Li2RhOsO6 (R3) was studied in r2SCAN, where its modulus of the Os atomic spin moment with SO coupling equals 0.24 μB and its net μ_spin (SOC) equals 0.55 μB per formula unit.

Within r2SCAN, BiRuSbO6 (P-31c) is found to have a modulus of the Ru atomic spin moment with SO coupling of 1.12 μB.

Within r2SCAN+rVV10, V4SbTe8 (F-43m) is found to have a modulus of the V atomic spin moment with SO coupling of 2.06 μB, a modulus of the Te atomic spin moment with SO coupling of 0.13 μB and a net μ_spin (SOC) of 8.08 μB per formula unit.

Within r2SCAN+rVV10, Na2MnScTe4 (P2/m) is found to have a modulus of the Mn atomic spin moment with SO coupling of 4.20 μB and a net μ_spin (SOC) of 4.10 μB per formula unit.

Within r2SCAN+U, Bi2NiO6 (Pnnm) is found to have a modulus of the Ni atomic spin moment with SO coupling of 1.64 μB.

Within r2SCAN+U, U2NpO6 (P-3m1) is found to have a modulus of the U atomic spin moment with SO coupling of 1.60 μB, a modulus of the Np atomic spin moment with SO coupling of 2.59 μB and a net μ_spin (SOC) of 6.65 μB per formula unit.

Within r2SCAN+U, CaCoTeO6 (C2) is found to have a modulus of the Co atomic spin moment with SO coupling of 0.91 μB and a net μ_spin (SOC) of 1.00 μB per formula unit.

Sr3CeNp2N6 (C2/m) was studied in r2SCAN, where its modulus of the Np atomic spin moment with SO coupling equals 2.46 μB.

Within r2SCAN, Pd7PtAu4 (P-1) is found to have a modulus of the Pd atomic spin moment with SO coupling of 0.00 μB, a modulus of the Pt atomic spin moment with SO coupling of 0.00 μB and a net μ_spin (SOC) of 0.00 μB per formula unit.

Within r2SCAN, Eu3WO6Cl3 (P63/m) is found to have a modulus of the Eu atomic spin moment with SO coupling of 6.00 μB.

Within r2SCAN, BaFeAm2S5 (I4/mcm) is found to have a modulus of the Fe atomic spin moment with SO coupling of 3.42 μB, a modulus of the Am atomic spin moment with SO coupling of 5.80 μB, a modulus of the S atomic spin moment with SO coupling of 0.15 μB and a net μ_spin (SOC) of 7.70 μB per formula unit.

Within r2SCAN+rVV10, KUH2Br8 (P-1) is found to have a modulus of the U atomic spin moment with SO coupling of 1.10 μB.

Within r2SCAN, Co5Ir (Pmmn) is found to have a modulus of the Co atomic spin moment with SO coupling of 2.03 μB, a modulus of the Ir atomic spin moment with SO coupling of 0.83 μB and a net μ_spin (SOC) of 10.44 μB per formula unit.

NpGa3 (Pm-3m) was studied in r2SCAN, where its modulus of the Np atomic spin moment with SO coupling equals 3.30 μB.

RbKPaO4 (I4mm) was studied in r2SCAN, where its modulus of the O atomic spin moment with SO coupling equals 0.07 μB and its net μ_spin (SOC) equals 0.38 μB per formula unit.

Within r2SCAN+U, CuNpF6 (P-1) is found to have a modulus of the Cu atomic spin moment with SO coupling of 0.78 μB, a modulus of the Np atomic spin moment with SO coupling of 2.40 μB and a net μ_spin (SOC) of 1.88 μB per formula unit.